Simulation summary

BaAuSeF [Cmme] by DFT-r2SCAN → hole Fröhlich mass 0.57 m_e, electron Fröhlich mass 0.58 m_e
luzonite-type InGa3P4 [P-43m] by DFT-r2SCAN → hole Fröhlich mass 0.50 m_e, electron Fröhlich mass 0.16 m_e
CeHf3O8 [P-1] by DFT-r2SCAN → hole Fröhlich mass 3.5 m_e
tetragonal PbTiO3 [P4mm] by DFT-r2SCAN → hole Fröhlich mass 0.59 m_e, electron Fröhlich mass 1.4 m_e
2H-MoS2 [P63/mmc] by DFT-r2SCAN → hole Fröhlich mass 0.77 m_e, electron Fröhlich mass 1.0 m_e